Simulation summary

When orthorhombic B1 In3 N4 (#44) is calculated with GGA-PBEsol, the volume of the conventional unit cell is 212.5 Å³, the number of formula units Z is 2 and the volume per atom is 13.28 Å³.

When tetragonal In1 Li1 O2 (#141) is calculated with r²SCAN+rVV10, the volume of the conventional unit cell (16 atoms) is 171.8 Å³ and the volume per atom is 10.74 Å³.

We ran GGA-PBEsol on monoclinic Al1 In1 N5 Sc3 (#8) and found that its volume of the conventional unit cell is 219.2 Å³, its number of formula units Z is 2 and its volume per atom is 10.96 Å³.

We ran r²SCAN on tetragonal Ca1 Cu1 Si1 (#109) and found that its volume of the conventional unit cell (Z = 4) is 237.0 Å³.

When monoclinic Be1 Se1 Te3 Zn3 (#8) is calculated with r²SCAN, the volume of the conventional unit cell (Z = 2) is 409.2 Å³ and the volume per atom is 25.57 Å³.

We ran Stillinger-Weber (force field) on Zn2CdHgSe4 (I-42m) and found that its volume of the conventional unit cell is 403.5 Å³ and its number of formula units Z is 2.

When C15 LaPt2 (#227) is calculated with GGA-PBEsol, the volume of the conventional unit cell is 464.5 Å³, the number of formula units Z is 8 and the volume per atom is 19.36 Å³.

When monoclinic Ir1 N2 (#14) is calculated with GGA-PBEsol, the volume of the conventional unit cell is 109.2 Å³ and the number of atoms in the cell is 12.

When monoclinic Bi1 Ge2 Sb1 Te5 (#8) is calculated with vdW-DF2, the volume of the conventional unit cell is 687.8 Å³, the number of atoms in the cell is 18 and the volume per atom is 38.21 Å³.

When monoclinic B3 Ba6 Bi1 S12 (#14) is calculated with MS2, the volume of the conventional unit cell (88 atoms) is 2269 Å³.

When tetragonal O2 V1 (#141) is calculated with GGA-PBEsol, the volume of the conventional unit cell (12 atoms) is 127.5 Å³ and the volume per atom is 10.62 Å³.

When orthorhombic Au1 Ga1 Ti2 (#25) is calculated with r²SCAN, the volume of the conventional unit cell is 65.76 Å³, the number of atoms in the cell is 4 and the volume per atom is 16.44 Å³.

We ran r²SCAN+rVV10 on WReTe2 (Cm) and found that its volume of the conventional unit cell is 631.0 Å³ and its number of atoms in the cell is 24.

When inverse spinel Mg2SnO4 (#74) is calculated with AM05, the volume of the conventional unit cell (Z = 4) is 334.9 Å³.

We ran r²SCAN on monoclinic Cl1 Nd1 O4 S1 (#14) and found that its volume of the conventional unit cell is 418.3 Å³ and its number of atoms in the cell is 28.

We ran PET-OMat-S (machine-learned potential) on monoclinic Al2 In3 P3 Sb2 (#8) and found that its volume of the conventional unit cell (20 atoms) is 555.0 Å³.